First-principles data

| Compound | Symmetry | Case | experiment | Method | Remark | Result |
|---|---|---|---|---|---|---|
| Cu₂MgSiSe₂S₂ | #42 | substitutional vanadium on the magnesium site | - | DD-RSH-CAM | - | transition level below conduction band (+1/0) 2.56 eV |
| Bi₂O₂(SeO₄) | #68 | point defect Va_Bi | - | r2SCAN with HSE06 band edges | further charges may be stable | transition level below conduction band (+2/+1) 2.78 eV; transition level above valence band (+1/-3) 1.14 eV; transition level below conduction band (+1/-3) 2.39 eV |
| InP | - | point defect Ge_In | - | HSE06 | - | transition level below conduction band (+1/0) 0.00 eV |
| Mg2AsN3 | Cmc21 | N on As's site | - | r2SCAN with HSE06 band edges | - | transition level below conduction band (+4/+3) 4.06 eV; transition level above valence band (+1/0) 1.51 eV; transition level below conduction band (+1/0) 2.59 eV; transition level above valence band (0/-1) 3.04 eV; transition level below conduction band (0/-1) 1.06 eV |
| BaGaF₅ | #19 | point defect O_F, 4a (0.02, 0.86, 0.0) | - | r2SCAN with HSE06 band edges | - | transition level below conduction band (+3/+2) 8.36 eV; transition level below conduction band (+2/+1) 7.64 eV; transition level above valence band (+1/0) 1.83 eV; transition level below conduction band (+1/0) 6.71 eV |
| wurtzite ZnO | P63mc | Al on Zn's site | ZnO (P63mc): defect level below the conduction band 52 meV (for Al, donor, Zn site) | HSE06 | further charges may be stable | transition level below conduction band (+1/0) 0.03 eV |
| clinopyroxene CaZnGe2O6 | C2/c | N on O's site, site 8f at 0.14 0.03 0.02 | - | r2SCAN with HSE06 band edges | - | transition level below conduction band (+3/+2) 4.15 eV; transition level above valence band (0/-1) 1.77 eV; transition level below conduction band (0/-1) 2.73 eV |
| In₄Sn₃O₁₂ | #1 | point defect Oᵢ | - | r2SCAN with HSE06 band edges | - | transition level below conduction band (+3/+2) 2.16 eV; transition level above valence band (+2/+1) 0.67 eV; transition level below conduction band (+2/+1) 2.07 eV; transition level above valence band (+1/0) 1.06 eV; transition level below conduction band (+1/0) 1.68 eV |